DFT results

We ran DD-RSH-CAM on ordered Sc0.25Ga0.25Al0.5N [Pmm2, No. 25] (+2% equibiaxial strain in (001), other strain components zero) and found that its calculated smallest direct gap is 4.506 eV.

We ran HSE06 on PbTiAs2O8 [P-3] and found that its calculated smallest direct gap is 4.386 eV and its median energy of the optical transitions is 8.097 eV.

We ran N12-SX on GaVO4 [I41/amd, No. 141] and found that its calculated smallest direct gap is 4.934 eV and its median energy of the optical transitions is 7.858 eV.

We ran SOGGA11-X on EuMnSbF [Pmmn] (at 3 GPa) and found that its calculated smallest direct gap is 2.795 eV and its largest spin moment on one atom is 6.752 μB.